Calculated properties

Crystal	Space group	Theory	Result
Ag2In2Te3S	C2	r2SCAN+rVV10	zz component of the S electric-field-gradient tensor in its principal axis system -6.70 ×10²¹ V/m²; S-site field-gradient asymmetry parameter 0.79; S quadrupolar coupling constant C<sub>Q</sub> (absolute value) 11.2 MHz; highest S NQR frequency 6.18 MHz
amorphous In13S66Te21	-	r2SCAN+rVV10	density ρ 3.814 g/cm3; CN_avg 2.640; avg. bond length 2.462 Å